Crystal  Space group  Case  Functional  Result
Fe2CoNi  P4/mmm  (110) surface, 8.2 Å film  DFT-PBE  near-Fermi-level density of states (DOS, window half-width ≈ 0.2 eV) 0.801 states/eV per atom; largest local spin magnetic moment μ_spin 2.927 Bohr magnetons
KLaRu2O6  P4/mmm  shear strain of +1.2% between the [110] and [001] directions  DFT-PBEsol  near-Fermi-level density of states (DOS, window half-width ≈ 0.2 eV) 0.684 states/eV per atom; spin polarization near E_F 7.21 %; strain energy 0.375 meV per atom; shear stress 0.840 GPa
δ′-NbN  -  -  revPBE  near-Fermi-level density of states (DOS, window half-width ≈ 0.2 eV) 0.197 states/eV per atom; mean magnitude of the group velocity on the Fermi surface 4.749 10⁵ m/s
Hf4C3N  Cmmm  ε_[100] = +1.5%, uniaxial  DFT-PBEsol  near-Fermi-level density of states (DOS, window half-width ≈ 0.2 eV) 0.167 states/eV per atom; strain energy 3.936 meV per atom; uniaxial stress (+ tensile, − compressive) 7.023 GPa